First-principles data

Calculations on Zr7Cr6 (R-3m) with PBEsol+DMFT yield an electronic heat capacity coefficient of 48.30 mJ/(mol K²).
Calculations on amorphous Ge27Se56Te17 with r2SCAN+rVV10 (remark: a learned potential made the glass) yield a S$_{vib}$ at T = 300 K of 5.04 k_B per atom and a ZPE of 26.6 meV/atom.
With r²SCAN, we obtain for Na$_4$U$_3$OsN$_8$ (#166) an energy above the convex hull of 120 meV/atom, a cohesive energy per atom of 5.08 eV/atom, an electronic density of states at the Fermi level N(E$_F$) of 0.03 per eV per atom, a Sommerfeld parameter γ from the bare DOS at E$_F$ of 1.3 mJ/(mol K²), a ρ$_{calc}$ of 8.41 g/cc and a formation energy per atom including spin-orbit coupling of -0.932 eV/atom.
Calculations on TiWCrMn (#216) with r²SCAN yield an energy above the convex hull of 97 meV/atom, a cohesive energy per atom of 4.83 eV/atom, an electronic density of states at the Fermi level N(E$_F$) of 0.57 per eV per atom, a Sommerfeld parameter γ from the bare DOS at E$_F$ of 5.36 mJ/(mol K²), a ρ$_{calc}$ of 10.5 g/cc and a formation energy per atom including spin-orbit coupling of 0.019 eV/atom.
Calculations on Ni$_3$Nb(PO$_4$)$_4$ (#6) with r2SCAN+U yield an energy above the convex hull of 102 meV/atom, an electronic density of states at the Fermi level N(E$_F$) of 0.09 per eV per atom, a Sommerfeld parameter γ from the bare DOS at E$_F$ of 5.3 mJ/(mol K²) and a ρ$_{calc}$ of 3.92 g/cc.
With PBEsol+DMFT, we obtain for the (110) facet of CrCo$_4$ (#87) (d$_{slab}$ = 7.7 Å) an electronic heat capacity coefficient of 60.65 mJ/(mol K²).
Calculations on V$_2$Mo$_4$Al$_3$C$_3$ (#15) with r²SCAN yield an energy above the convex hull of 73 meV/atom, a cohesive energy per atom of 5.77 eV/atom, an electronic density of states at the Fermi level N(E$_F$) of 0.69 per eV per atom, a Sommerfeld parameter γ from the bare DOS at E$_F$ of 19.4 mJ/(mol K²) and a ρ$_{calc}$ of 6.53 g/cc.
With PBEsol+DMFT, we obtain for Ni$_2$Ag$_3$ (#166) an electronic heat capacity coefficient of 22.290 mJ/(mol K²).
Calculations on Co$_4$ZnGa$_{11}$ (#10) with r2SCAN, harmonic, at constant volume yield a harmonic heat capacity C$_V$ at 298 K (r2SCAN) of 374 J/(mol K).
With r²SCAN, we obtain for La$_2$Fe$_5$C$_4$ (#69) an energy above the convex hull of 223 meV/atom, a cohesive energy per atom of 5.56 eV/atom, an electronic density of states at the Fermi level N(E$_F$) of 0.56 per eV per atom, a Sommerfeld parameter γ from the bare DOS at E$_F$ of 14.4 mJ/(mol K²) and a ρ$_{calc}$ of 7.76 g/cc.
Calculations on Cu3AlS4 (I-42m) (+1.5% uniaxial strain along [001]) with PBEsol+DMFT yield an electronic heat capacity coefficient of 14.776 mJ/(mol K²).
Calculations on ordered In$_{0.25}$Ga$_{0.25}$Al$_{0.5}$P (#38) with r²SCAN yield a softest optical mode frequency at q = 0 (negative if unstable) of 68.76 cm-1, an orientation-averaged linear thermal expansion coefficient α$_L$(300 K) of 4.248 ppm/K, an average Grüneisen parameter at 300 K of 0.651, an isobaric heat capacity at 300 K of 42.78 J/(mol K) and an entropy (298.15 K) of 48.36 J/(mol K).
Calculations on Sr$_2$AlSnSe$_5$ (#36) with r2SCAN+rVV10 yield an energy above the convex hull of 40 meV/atom, a cohesive energy per atom of 4.19 eV/atom, an electronic density of states at the Fermi level N(E$_F$) of 0.28 per eV per atom, a Sommerfeld parameter γ from the bare DOS at E$_F$ of 5.85 mJ/(mol K²), a ρ$_{calc}$ of 4.97 g/cc and a formation energy per atom including spin-orbit coupling of -1.451 eV/atom.
With r²SCAN, we obtain for CsK$_3$Na$_8$ (#156) an energy above the convex hull of 4 meV/atom, a cohesive energy per atom of 0.99 eV/atom, an electronic density of states at the Fermi level N(E$_F$) of 0.56 per eV per atom, a Sommerfeld parameter γ from the bare DOS at E$_F$ of 16.0 mJ/(mol K²) and a ρ$_{calc}$ of 1.16 g/cc.
Calculations on V2FeIr3 (Cmmm) with PBEsol+DMFT yield an electronic heat capacity coefficient of 18.858 mJ/(mol K²).
Calculations on Y₄UP₅ (Immm) with r²SCAN yield an energy above the convex hull of 2 meV/atom, a cohesive energy per atom of 5.66 eV/atom, an electronic density of states at the Fermi level N(E$_F$) of 0.18 per eV per atom, a Sommerfeld parameter γ from the bare DOS at E$_F$ of 4.2 mJ/(mol K²), a ρ$_{calc}$ of 5.43 g/cc and a formation energy per atom including spin-orbit coupling of -1.774 eV/atom.
Calculations on B8 BaO (initial space group P63/mmc) with PET-OMAD-S (machine-learned potential) yield an entropy (298.15 K) of 68.50 J/(mol K). When BaO (cubic, Fm-3m) is measured, the standard entropy is 70 J/(mol K).
Calculations on orthorhombic GdVO$_3$ with r2SCAN+U yield a volume V at T = 300 K of 11.65 Å³/atom, a theoretical density at a temperature of 300 K of 7.30 g/cc, a bulk modulus without zero-point or thermal effects of 194 GPa, a bulk modulus of elasticity at 0 K of 190 GPa, a bulk modulus of elasticity at 300 K of 187 GPa and an isobaric heat capacity at 300 K of 99.0 J/(mol K). As measured, GdVO3 (Pnma) has a density of 7.41 g/cm³ (perovskite, from unit-cell volume) and a heat capacity of 98.4 J/(mol K) (298 K).
Calculations on NbZr$_2$C$_2$ (#71) with PBEsol+DMFT yield an electronic heat capacity coefficient of 6.285 mJ/(mol K²).
With r²SCAN, we obtain for Hf$_2$CN (#123) an energy above the convex hull of 12 meV/atom, a cohesive energy per atom of 7.84 eV/atom, an electronic density of states at the Fermi level N(E$_F$) of 0.21 per eV per atom, a Sommerfeld parameter γ from the bare DOS at E$_F$ of 1.96 mJ/(mol K²), a ρ$_{calc}$ of 13.22 g/cc and a formation energy per atom including spin-orbit coupling of -1.553 eV/atom.
With r²SCAN, we obtain for HfZr3Al8 (P3m1) an energy above the convex hull of 1 meV/atom, a cohesive energy per atom of 4.93 eV/atom, an electronic density of states at the Fermi level N(E$_F$) of 0.29 per eV per atom, a Sommerfeld parameter γ from the bare DOS at E$_F$ of 8.3 mJ/(mol K²), a ρ$_{calc}$ of 5.30 g/cc and a formation energy per atom including spin-orbit coupling of -0.583 eV/atom.
With r²SCAN, we obtain for PrNiP (P63/mmc) an energy above the convex hull of 11 meV/atom, an electronic density of states at the Fermi level N(E$_F$) of 0.64 per eV per atom, a Sommerfeld parameter γ from the bare DOS at E$_F$ of 4.56 mJ/(mol K²) and a ρ$_{calc}$ of 6.84 g/cc.
With r2SCAN+rVV10, we obtain for amorphous B42N36Si22 at 2.821 g/cm³ (remark: a learned potential made the glass) a S$_{vib}$ at T = 300 K of 1.105 k_B per atom and a ZPE of 121 meV/atom.
Calculations on Y$_2$Te$_4$O$_{11}$ (#15) with r²SCAN yield a S$_{vib}$(50 K) of 32 J/(mol K), a S$_{vib}$(100 K) of 109 J/(mol K), a S$_{vib}$(200 K) of 260 J/(mol K), a S$_{vib}$(298 K) of 382 J/(mol K), a S$_{vib}$(600 K) of 639 J/(mol K) and a S$_{vib}$(1000 K) of 847 J/(mol K).
With r²SCAN, we obtain for NiRhAu$_2$ (#99) an energy above the convex hull of 66 meV/atom, a cohesive energy per atom of 4.17 eV/atom, an electronic density of states at the Fermi level N(E$_F$) of 0.62 per eV per atom, a Sommerfeld parameter γ from the bare DOS at E$_F$ of 5.80 mJ/(mol K²), a ρ$_{calc}$ of 15.4 g/cc and a formation energy per atom including spin-orbit coupling of 0.056 eV/atom.
With r²SCAN, we obtain for Fe$_{15}$Ge (#65) an energy above the convex hull of 0.0 meV/atom, a cohesive energy per atom of 4.65 eV/atom, an electronic density of states at the Fermi level N(E$_F$) of 0.50 per eV per atom, a Sommerfeld parameter γ from the bare DOS at E$_F$ of 18.7 mJ/(mol K²) and a ρ$_{calc}$ of 8.00 g/cc.
Calculations on the (001) facet of HfNbSn (#139) (d$_{slab}$ = 7.6 Å) with PBEsol+DMFT yield an electronic heat capacity coefficient of 4.872 mJ/(mol K²).
With r²SCAN, we obtain for Cu$_2$AuAsS$_4$ (#121) an energy above the convex hull of 103 meV/atom, a cohesive energy per atom of 3.40 eV/atom, an electronic density of states at the Fermi level N(E$_F$) of 0.006 per eV per atom, a Sommerfeld parameter γ from the bare DOS at E$_F$ of 0.120 mJ/(mol K²), a ρ$_{calc}$ of 5.67 g/cc and a formation energy per atom including spin-orbit coupling of -0.156 eV/atom.
With PBEsol+DMFT, we obtain for Co$_4$CuSe$_8$ (#216) an electronic heat capacity coefficient of 24.89 mJ/(mol K²).
With r2SCAN+rVV10, we obtain for ordered TaTe$_{1.5}$S$_{0.5}$ (#187) an energy above the convex hull of 89 meV/atom, a cohesive energy per atom of 5.10 eV/atom, an electronic density of states at the Fermi level N(E$_F$) of 0.51 per eV per atom, a Sommerfeld parameter γ from the bare DOS at E$_F$ of 3.63 mJ/(mol K²), a ρ$_{calc}$ of 8.50 g/cc and a formation energy per atom including spin-orbit coupling of -0.551 eV/atom.
With GGA-PBEsol, we obtain for GaAl$_4$As$_2$Bi$_3$ (#119) a softest optical mode frequency at q = 0 (negative if unstable) of 28.76 cm-1, an orientation-averaged linear thermal expansion coefficient α$_L$(300 K) of 3.374 ppm/K, an average Grüneisen parameter at 300 K of 0.382, an isobaric heat capacity at 300 K of 230.9 J/(mol K) and an entropy (298.15 K) of 369.5 J/(mol K).
With PBEsol+DMFT, we obtain for PdNi$_2$InSb (#156) an electronic heat capacity coefficient of 8.090 mJ/(mol K²).